| Formula | Space group | Method | Remark | Result |
|---|---|---|---|---|
| Ca2Au2AsP | P3m1 | hybrid DFT (HSE06) | doubtful | cell volume V (6 atoms) 130.3 Å³; volume per atom 21.71 Å³ |
| TlFeS2 | C2/m, No. 12 | DFT (r2SCAN) | not the ground state; doubtful | cell volume V (16 atoms) 353.6 Å³ |
| La2YGe | P4/mmm, No. 123 | DFT (PBEsol) | - | cell volume V (4 atoms) 105.8 Å³ |
| Sc2TeS | P4/mmm, No. 123 | hybrid DFT (HSE06) | - | cell volume V 86.48 Å³; number of formula units Z 1 |